Simulation summary

[r2SCAN] Ti-Ag-Au compound TiAgAu2 (space group P4/mmm): imaginary part of the interband dielectric function at 3 eV = 9.7, imaginary part of the interband dielectric function at 5 eV = 6.4